Compound	Symmetry	Case	Method	Remark	Result
Rb2NaC2O6	R-3m	-	r²SCAN	-	magnitude of the O quadrupole coupling constant 6.02 MHz; highest zero-field quadrupole resonance frequency of the O nuclei 1.77 MHz
IrMgLiO4	Imma	-	HSE	-	size of the largest magnetic moment inside any iridium atomic sphere 0.88 Bohr magnetons; size of the largest magnetic moment inside any oxygen atomic sphere 0.25 Bohr magnetons
Hf3N2	R3m	-	r²SCAN	-	stiffness matrix element C11 390 GPa; stiffness matrix element C12 93.2 GPa; stiffness matrix element C13 136 GPa; stiffness matrix element C33 402 GPa; stiffness matrix element C44 71.0 GPa; stiffness matrix element C14 31.3 GPa
RhAgCo14	Cm	-	GGA-PBEsol	-	magnetic moment 1.5 μB/atom
Ga3AlPAs3	Pc	-	TM	-	calculated HOMO-LUMO gap 0.037 eV
Pna21 LiB3O5(100) on R-3c LaAlO3(11-20)	-	-	r2SCAN+rVV10 with HSE06 band edges	-	VBO (LiB3O5 − LaAlO3) -1.24 eV; CBO (LiB3O5 − LaAlO3) 1.94 eV
AgPd4Mg	Cmmm	-	r²SCAN	-	volume per atom 15 Å³ per atom
CoGa(111)/Cu(111), fit 2	-	-	r2SCAN+rVV10	-	work of separation (WoS) 3.30 J/m2; minimum distance across the interface d_min 2.41 Å; Φ(CoGa) − Φ(Cu) -0.394 eV
AlCuPtNi	F-43m	-	r²SCAN	-	magnitude of the spin contribution to the nickel magnetic moment in the presence of SOC 0.27 Bohr magnetons; net spin moment with SOC 0.30 μB per formula unit
RuTa2Si2	C2/m	neutral silicon vacancy defect, 30-atom simulation cell, with respect to the elemental phases	MACE-MPA-0 (machine-learned potential)	-	ΔE_f 2.1 eV
Au2Mg3Sr	P6/mmm	-	r²SCAN	-	Drude plasma frequency 4.75 eV; root mean square (RMS) electron velocity on the Fermi surface 6.68 ×10⁵ m/s; ρ_0λ product 16.3 ×10⁻¹⁶ Ω m²; min. plasma freq. 3.88 eV; maximum plasma energy ħω_p 6.13 eV; ρ × λ (best axis) 10.5 ×10⁻¹⁶ Ω m²
Mn2TbBaO5	P4/nmm	-	r2SCAN+U	-	K/G 1.79; longitudinal acoustic velocity 5.79 km s⁻¹; shear wave velocity 3.28 km s⁻¹; average sound speed v_avg 3.65 km s⁻¹; characteristic Debye temperature Θ 460 K; glass limit of κ_lat 1.2 W/m·K
ordered Zr0.5Ti0.5As (11-20) surface	P-3m1	slab thickness = 7.4 Å	SG4	-	E_vac − E_F 4.1 eV
InMo3	Pm-3n	-	PET-OMAD-S (machine-learned potential)	without LO-TO splitting	highest phonon wavenumber at q = 0 (without LO–TO splitting) 249 1/cm
WZnN2	P6_3mc	-	r²SCAN	-	ΔE_f -0.4 eV per atom
scheelite-type calcium wolframate	-	niobium at the tungsten position	r2SCAN with HSE06 band edges	further charges may be stable	trap level E_t − E_v (0/-) 1.49 eV; trap depth E_c − E_t (0/-) 4.20 eV
Sn12SrNa10	I-43m	300 K	r²SCAN	-	κ_L 0.58 W/m·K; κ_L (isotopically pure) 0.58 W/m·K; κ_ph with boundary scattering for 100 nm grains 0.45 W/m·K; lattice component of thermal diffusivity 0.44 mm²/s; constant-volume volumetric heat capacity ρc_v 1.30 MJ/(m³ K); heat-capacity-weighted anharmonic linewidth-to-frequency ratio in percent 4.9
CaMo2O10P2	C2/c	-	r2SCAN+U	-	stiffness matrix element C46 -8.4 GPa
Sc4SiC2S	P-6m2	-	r²SCAN	-	scandium 3d occupation number per atom 1.7; DOS-weighted average of E − E_F over occupied Sc 3d states -2.34 eV; silicon 3p occupation number per atom 3.0; DOS-weighted average of E − E_F over occupied Si 3p states -1.79 eV; carbon 2p occupation number per atom 3.5; DOS-weighted average of E − E_F over occupied C 2p states -1.61 eV
Ru3Sc4Si	P4/mmm	-	r²SCAN	-	stiffness matrix element C11 231 GPa; stiffness matrix element C12 96.0 GPa; stiffness matrix element C13 89.7 GPa; stiffness matrix element C33 220 GPa; stiffness matrix element C44 59.0 GPa; stiffness matrix element C66 60.0 GPa
Zr2Nb	P6/mmm	-	SOGGA	-	lowest zone-center optical phonon frequency (negative if imaginary) -28.20 1/cm
PdFe2	Fd-3m	-	r²SCAN	-	optical reflectivity R at 450 nm 57 %; optical reflectivity R at 550 nm 53 %; optical reflectivity R at 633 nm 51 %; optical reflectivity R at 650 nm 52 %
Sn3Sc2N4	R3m	-	r2SCAN+rVV10	-	ΔE_f -0.9 eV per atom
WNb	Cmmm	pressure: 10 GPa	vdW-DF-cx	-	near-Fermi-level density of states (DOS, window half-width ≈ 0.2 eV) 0.555 states/eV per atom; average Fermi velocity 8.297 10⁵ m/s; directionally averaged bare plasma frequency 8.484 eV; orientationally averaged ρλ figure of merit 6.467 10⁻¹⁶ Ω m²